DFT results

- 2H-NbSe₂ [#194]: r2SCAN+rVV10 vibrational entropy (50 K) 8.4 J/(mol K), vibrational entropy (100 K) 30.0 J/(mol K), vibrational entropy (200 K) 69.0 J/(mol K), vibrational entropy (298 K) 96.0 J/(mol K), vibrational entropy (600 K) 146.4 J/(mol K), vibrational entropy (1000 K) 184.2 J/(mol K) [lab value: standard entropy = 103.5 J/(mol K) (298.15 K)]
- Mn2PdS4 [C2/m]: DFT (r2SCAN) energy above hull 67 meV/atom, cohesive energy 3.92 eV/atom, states at Fermi level 0.30 per eV per atom, unenhanced Sommerfeld coefficient 4.90 mJ/(mol K²), density 4.76 g/cm³
- Zn₂N [#166]: PET-MAD, harmonic, at constant volume, on a structure that the potential relaxed and DFT didn't harmonic heat capacity at 298 K by a learned potential 63.3 J/(mol K)
- Sn₂Mg₂La [#139]: DFT (r2SCAN) energy above hull 35 meV/atom, cohesive energy 3.32 eV/atom, states at Fermi level 0.47 per eV per atom, unenhanced Sommerfeld coefficient 5.55 mJ/(mol K²), density 5.27 g/cm³, formation energy with spin-orbit coupling -0.545 eV/atom
- ScK₅O₄ [#59]: DFT (r2SCAN) vibrational entropy (50 K) 30 J/(mol K), vibrational entropy (100 K) 96 J/(mol K), vibrational entropy (200 K) 211 J/(mol K), vibrational entropy (298 K) 295 J/(mol K), vibrational entropy (600 K) 458 J/(mol K), vibrational entropy (1000 K) 583 J/(mol K)
- Bi₃SnAu₃ [#148]: r2SCAN+rVV10 energy above hull 94 meV/atom, cohesive energy 3.17 eV/atom, states at Fermi level 0.41 per eV per atom, unenhanced Sommerfeld coefficient 6.86 mJ/(mol K²), density 12.16 g/cm³, formation energy with spin-orbit coupling 0.066 eV/atom
- RuMoTi₂ [#225]: DFT-PBEsol lowest optical phonon at the zone centre (negative if imaginary) 175.7 cm⁻¹, mean linear thermal expansion coefficient at 300 K 7.238 10⁻⁶/K, mean Grüneisen parameter at 300 K 1.701, heat capacity at constant pressure at 300 K 95.76 J/(mol K), entropy at 298.15 K 115.36 J/(mol K)
- SnLaOS₂ [#129]: DFT (r2SCAN) energy above hull 81 meV/atom, cohesive energy 5.10 eV/atom, states at Fermi level 0.22 per eV per atom, unenhanced Sommerfeld coefficient 2.55 mJ/(mol K²), density 5.20 g/cm³, formation energy with spin-orbit coupling -1.911 eV/atom
- CdCu₂Nd₂ [#127]: DFT (r2SCAN) energy above hull 12 meV/atom, states at Fermi level 0.87 per eV per atom, unenhanced Sommerfeld coefficient 10.25 mJ/(mol K²), density 7.71 g/cm³
- zircon-type CeSiO₄: DFT (r2SCAN) isochoric heat capacity (50 K) 13.2 J/(mol K), isochoric heat capacity (100 K) 43.2 J/(mol K), isochoric heat capacity (200 K) 83.4 J/(mol K), isochoric heat capacity (298 K) 105.6 J/(mol K), isochoric heat capacity (600 K) 133.8 J/(mol K), isochoric heat capacity (1000 K) 143.4 J/(mol K)
- ScTiRu2 [Fm-3m]: DFT (r2SCAN) energy above hull 23 meV/atom, cohesive energy 6.03 eV/atom, states at Fermi level 0.50 per eV per atom, unenhanced Sommerfeld coefficient 4.68 mJ/(mol K²), density 8.03 g/cm³
- GeNbSi₂C₃Sn [#8]: PBEsol+DMFT electronic heat capacity coefficient γ 14.120 mJ/(mol K²)